Calculated properties

With derived from AMSET without the carriers' screening of phonons (r2SCAN's bands fitted to HSE06's, with spin-orbit coupling), and from the phonons' Boltzmann equation (r2SCAN), we obtain for Ca2BiF (Cmcm) (temperature: 300) an n-type zT_max at 900 K with κ$_{lat}$ extrapolated from 300 K of 0.41.